DFT results

According to DFT-r2SCAN, As2CoIrMg2 (Ibam, No. 72) has a formation enthalpy of -0.4 eV per atom. At the DFT-r2SCAN level, O3PbSn (R3, No. 146) shows a formation enthalpy of -1.4 eV per atom. According to DFT-r2SCAN, Al2Si4Sr3 (C2/m, No. 12) has a formation enthalpy of -0.4 eV per atom. According to DFT-r2SCAN, Al3B8 (P6/mmm) has a formation enthalpy of 0.0 eV per atom. According to DFT-r2SCAN, Al5NiRh6 (Cmmm, No. 65) has a formation enthalpy of -1.0 eV per atom. According to DFT (LDA), Ba2PdS (Imma, No. 74) (remark: doubtful: it includes the strain energy of another functional's geometry) has a formation enthalpy of -1.3 eV per atom. According to DFT-r2SCAN, molybdenum digermanide (P6_222, No. 180) has a formation enthalpy of -0.1 eV per atom. According to DFT-r2SCAN, Al2ScZn (Cmcm, No. 63) has a formation enthalpy of -0.4 eV per atom.